Computed values

[PBE] B1 VC: volume of the unit cell = 72.15 Å³, number of formula units Z = 4
[HSE06] BaAg₂Sn (R3̄m): volume of the unit cell (hexagonal axes) = 348.4 Å³, number of formula units Z = 3
[LDA] MgTaIr2 (Fm-3m): volume of the unit cell (16 atoms) = 239.3 Å³
[rVV10] TaRe2S5Se (P3m1): volume of the unit cell = 173.4 Å³, number of formula units Z = 1
[r2SCAN] Zr6In2N (Fm-3m): volume of the unit cell (Z = 4) = 730.4 Å³, volume per atom = 20.29 Å³
[PBEsol] LiLuPtSn (F-43m): volume of the unit cell (Z = 4) = 283.8 Å³
[LDA] LiPtAl2 (Fm-3m): volume of the unit cell (Z = 4) = 215.7 Å³
[PBEsol] CaAu5Al (I-4m2): volume of the unit cell = 258.7 Å³, number of formula units Z = 2, volume per atom = 18.48 Å³
[r2SCAN] SrPd₂Zn (R3̄m): volume of the unit cell (hexagonal axes, 12 atoms) = 260.2 Å³, volume per atom = 21.69 Å³
[rev-vdW-DF2] TiSn₂S₂Te₂Se₂ (C2/m): volume of the unit cell = 468.7 Å³, number of formula units Z = 2
[RPBE] BaPbF₂Cl₂ (R3̄m): volume of the unit cell (hexagonal axes, Z = 3) = 512.6 Å³
[r2SCAN] Ga₃Al₂P₂Sb₃ (R3m): volume of the unit cell (hexagonal axes) = 763.0 Å³, number of formula units Z = 3, volume per atom = 25.43 Å³
[PBEsol+D3(BJ)] Sr₂IrH₅ (I4mm): volume of the unit cell (Z = 2) = 206.0 Å³
[AM05] FeF2 (P42/mnm) (remark: not the ground state): volume of the unit cell (6 atoms) = 71.72 Å³, volume per atom = 11.95 Å³
[r2SCAN] Ta₃In₂Se₆ (R32): volume of the unit cell (hexagonal axes, Z = 3) = 788.1 Å³
[PBE] MgHg₂Zn₂O₅ (C2/m): volume of the unit cell = 243.8 Å³, number of atoms in the cell = 20
[r2SCAN+D3(BJ)] ZrPt₂S₂Se₄ (Cm): volume of the unit cell (18 atoms) = 393.5 Å³, volume per atom = 21.86 Å³
[r2SCAN] InSbS₄ (C2/m): volume of the unit cell (12 atoms) = 290.8 Å³, volume per atom = 24.24 Å³
[PBEsol] Ta3Nb2C5 (R-3m): volume of the unit cell (hexagonal axes) = 329.4 Å³, number of formula units Z = 3, volume per atom = 10.98 Å³
[LDA] W₂Al (I4/mcm): volume of the unit cell = 177.6 Å³, number of atoms in the cell = 12
[r2SCAN] NiTa₂S₅ (Cmcm): volume of the unit cell = 663.7 Å³, number of atoms in the cell = 32
[r2SCAN] ErZnGa (P6₃mc): volume of the unit cell = 115.6 Å³, number of atoms in the cell = 6
[r2SCAN+rVV10] KMnP (P4/nmm): volume of the unit cell = 133.7 Å³, number of atoms in the cell = 6
[PBEsol] BaLaO (P4/nmm) (remark: doubtful: it relaxed to a cell whose proportions differ from the given one's by over 8%): volume of the unit cell = 219.5 Å³, number of atoms in the cell = 6, volume per atom = 36.59 Å³
[r2SCAN] Mn2Pt (I4/mmm): volume of the unit cell = 89.58 Å³, number of atoms in the cell = 6, volume per atom = 14.93 Å³
[SevenNet-0 (machine-learned potential)] PtPd₅Si₃ (Amm2): volume of the unit cell (Z = 2) = 264.6 Å³
[r2SCAN] Ti₅FeRh₆ (Immm): volume of the unit cell = 346.6 Å³, number of formula units Z = 2, volume per atom = 14.44 Å³
[RPBE] Ga₆AlInP₈ (Pm): volume of the unit cell (16 atoms) = 358.8 Å³
[PBEsol] PtCu₅ (P2/m): volume of the unit cell = 72.01 Å³, number of formula units Z = 1
[PET-MAD-S 1.6 (machine-learned potential)] CdZn₃SeTeS₂ (Amm2): volume of the unit cell = 382.2 Å³, number of formula units Z = 2, volume per atom = 23.89 Å³
[HSE06] MgMnCo4Au2N2 (I4/mmm): volume of the unit cell = 248.1 Å³, number of atoms in the cell = 20, volume per atom = 12.40 Å³
[SevenNet-l3i5 (machine-learned potential)] FeNi₃O₄ (Pm3̄m) (remark: not the ground state): volume of the unit cell (8 atoms) = 77.54 Å³